DFT results

According to r2SCAN meta-GGA, Ba4ScRu3O12 [R-3m] has an electrons per atom (filled shells, O 2p) of 5.0 and a band centre from the valence band top (filled shells, O 2p) of -3.68 eV.

According to r2SCAN meta-GGA, Pd₃Pt₄Ge [I4/mmm] has an electrons per atom (filled shells, Pd 4d) of 9.2, a band centre from the Fermi level (filled shells, Pd 4d) of -2.85 eV, an electrons per atom (filled shells, Pt 5d) of 9.0, a band centre from the Fermi level (filled shells, Pt 5d) of -3.26 eV, an electrons per atom (filled shells, Ge 4s) of 1.5 and a band centre from the Fermi level (filled shells, Ge 4s) of -9.29 eV.

According to r2SCAN meta-GGA, PbPt₂O₄ [P1̄] has an electrons per atom (filled shells, O 2p) of 4.9 and a band centre from the Fermi level (filled shells, O 2p) of -4.48 eV.

At the r2SCAN meta-GGA level, MnAu₈Zn₂ [C2/m] shows an electrons per atom (filled shells, Mn 3d) of 5.4, a band centre from the Fermi level (filled shells, Mn 3d) of -3.60 eV, an electrons per atom (filled shells, Au 5d) of 9.8, a band centre from the Fermi level (filled shells, Au 5d) of -4.74 eV, an electrons per atom (filled shells, Zn 3d) of 10 and a band centre from the Fermi level (filled shells, Zn 3d) of -7.78 eV.